Calculated properties

tetragonal Ga10La2Zn (I4/mmm) by DFT-r2SCAN → shortest Ga–Ga bond length 2.45 Å, shortest Zn–Ga bond length 2.61 Å, shortest La–Ga bond length 3.30 Å
monoclinic AgCd2InS4 (Cm), absolute temperature 300 K by r2SCAN+rVV10 → lattice thermal conductivity (κl) along [100] 0.91 W/m-K, κL along b 1.5 W/m-K, lattice thermal conductivity along the c axis 0.93 W/m-K
NaAlTe2 (I-42d) by DFT-r2SCAN → Eg (r2SCAN, no SOC) 2.88 eV
orthorhombic C7H8Br2Pd (Pnma) by r2SCAN+rVV10 → E_above_hull 177 meV per atom, cohesive energy (E_coh) 4.48 eV atom⁻¹, volumetric mass density 2.90 g/cc
La2CrO6 (C2/c) by DFT-r2SCAN → ωLO,max 991 cm^-1
trigonal IKO6Sn (P312) by DFT-r2SCAN → avg. Bader charge (K) 0.90 e, avg. Bader charge (Sn) 2.57 e, avg. Bader charge (I) 3.59 e, avg. Bader charge (O) -1.18 e
orthorhombic Ni2O4Pt (Imma) by r2SCAN+U → volumetric mass density 8.14 g/cc, decomposition energy ΔEd (compound minus competing phases) 42 meV per atom
monoclinic S4SiSr2 (P21/m), neutral sulfur-site vacancy by DFT-r2SCAN → total magnetic moment difference (cell with one vacancy minus perfect cell) 0.00 μ_B
trigonal CoCu2Pt2 (P-3m1), -1.2% uniaxial deformation along [0001] by PET-OMat-S (machine-learned potential) → E_strain 1.574 meV per atom, uniaxial stress (+ tensile, − compressive) -3.120 GPa
Se-Si-Te glass (25 at.% Si and 15 at.% Te, balance Se) by r2SCAN+rVV10 (remark: a learned potential made the glass) → ε(0) 7.72
tetragonal ZrO2 (100) grown on trigonal SrMg2As2 (10-11) by r2SCAN+rVV10 with HSE06 band edges → valence band discontinuity ΔEv (positive if higher in the film) -3.71 eV, conduction band discontinuity ΔEc (positive if higher in the film) 0.129 eV
tetragonal Ga3La2Pt4Rh (P-4m2) by DFT-r2SCAN → number of 5d electrons per lanthanum atom in filled states 2.0, normalized first moment of the occupied La 5d projected density of states about EF -2.95 eV, number of 4f electrons per lanthanum atom in filled states 0.2, normalized first moment of the occupied La 4f projected density of states about EF -2.21 eV, number of 4d electrons per rhodium atom in filled states 8.4, normalized first moment of the occupied Rh 4d projected density of states about EF -2.00 eV
Hf2CoIr (P4/mmm) by DFT-r2SCAN → computed band-gap energy (incl. SOC) 0.00 eV
trigonal Mo11N22Na6Zn5 (P3m1) by r2SCAN+rVV10 (remark: the magnetic order is undecided) → magnetic moment 0.0 μ_B/atom
U3Pt4 (R-3) by DFT-r2SCAN → cell volume per atom 21 Å³ per atom
SbRuO3 (R3c) by SOGGA11 → incompressibility 169 GPa
cubic Br6DyLiRb2 (Fm-3m) by r2SCAN+rVV10 → ratio of bulk to shear moduli (K/G) 1.84, vl 3.03 km/s, transverse sound velocity 1.70 km/s, average sound velocity 1.90 km/s, θD 178 K, minimum lattice thermal conductivity 0.36 W/m-K
tetragonal AsFrNa2Se4 (I-42m) by DFT (LDA) → heat of formation -0.7 eV atom⁻¹
hexagonal Pd3Ti (P63/mmc), (10-13) slab by DFT (LDA) → work function φ 4.9 eV
SrPt2Sb2 (P21/m) by DFT-r2SCAN → shortest Pt–Sb bond length 2.65 Å, shortest Sr–Pt bond length 3.22 Å
RbCa2Nb3O10 (P4/mmm) by DFT-r2SCAN → shear modulus 34 GPa, Young's modulus (Y) 92 GPa
WN2 (Fd-3m), interstitial Li, in equilibrium with the phases into which the crystal would decompose by r2SCAN with HSE06 band edges → charge-state +1 formation energy (EF at the VB maximum) -1.31 eV, charge-state 0 formation energy (EF at the VB maximum) 0.06 eV
tetragonal AgAlO4Zn2 (I-42m) by DFT-r2SCAN → largest phonon frequency in the Brillouin zone 795 cm^-1, highest long-wavelength LO phonon frequency ωLO 795 cm^-1, average phonon frequency 341 cm^-1, first-moment Debye temperature 654 K, width of the largest phonon bandgap 151 cm^-1, zero-point vibrational energy 63.4 meV per atom
monoclinic BaO8P2Pa (C2/c) by DFT-r2SCAN → magnetic moment 0.0 μ_B/atom